Calculated properties

Crystal; Symmetry; Functional; Remark; Result
Ba2CaCrN4; Pmmn; DFT-r2SCAN; elastically unstable; "C11 137 GPa; C12 51.6 GPa; C13 31.8 GPa; C22 133 GPa; C23 72.2 GPa; C33 128 GPa"
HgC4N2H4Cl2; C2/m; r²SCAN+rVV10; -; "C11 35.6 GPa; C12 8.3 GPa; C13 18.4 GPa; C22 56.3 GPa; C23 10.1 GPa; C33 33.8 GPa"
NiLa2Sb4; P-4m2; r²SCAN+rVV10; -; "C11 125 GPa; C12 63.2 GPa; C13 40.9 GPa; C33 106 GPa; C66 54.5 GPa"
AlZrRh2; Fm-3m; DFT-r2SCAN; elastically unstable; "C11 120 GPa; C12 234 GPa; C44 76.4 GPa"
Pt4Pd3Zr2; C2/m; DFT-r2SCAN; -; "C44 104 GPa; C55 73.5 GPa; C66 103 GPa; C15 18.9 GPa; C25 1.0 GPa; C35 -34.5 GPa"
InAu6Ti; C2/m; DFT-r2SCAN; -; C46 -3.4 GPa
AuGeSiP3; Cm; DFT-r2SCAN; -; "C11 185 GPa; C12 48.9 GPa; C13 55.0 GPa; C22 144 GPa; C23 74.5 GPa; C33 158 GPa"
NbBaSbO6; P-31c; DFT-r2SCAN; -; "C11 206 GPa; C12 109 GPa; C13 50.0 GPa; C33 95.1 GPa; C44 32.1 GPa; C15 16.0 GPa"